DFT results

We ran PBEsol on CuSbSe2 (space group P3m1) and found that its cell volume (Z = 1) is 100.1 Å³.
We ran MACE-MPA-0 (machine-learned potential) on TaZrC2 (space group Pmmn) and found that its volume of the conventional unit cell is 96.30 Å³ and its number of atoms in the cell is 8.
We ran r2SCAN+rVV10 on Mg2WSe4 (space group P21/m) and found that its unit cell volume (Z = 8) is 1153 Å³ and its volume per atom is 20.59 Å³.
When RbCr2OsO6 (space group P6322) is calculated with r2SCAN+U, the volume of the unit cell (20 atoms) is 312.0 Å³ and the volume per atom is 15.60 Å³.
We ran r²SCAN on Zn2Cd3STe4 (space group Cm) and found that its conventional cell volume is 604.5 Å³ and its number of atoms in the cell is 20.
We ran HSE06 on Ba2RuZnO6 (space group Fm-3m) (remark: not the ground state) and found that its volume of the conventional unit cell (40 atoms) is 522.5 Å³ and its volume per atom is 13.06 Å³.
We ran PBEsol on LiTaIrAl (space group F-43m) and found that its cell volume V is 227.7 Å³ and its number of formula units Z is 4.
When YPtPdIn (space group F-43m) is calculated with PET-MAD-S 1.6 (machine-learned potential), the unit cell volume is 308.1 Å³ and the number of formula units Z is 4.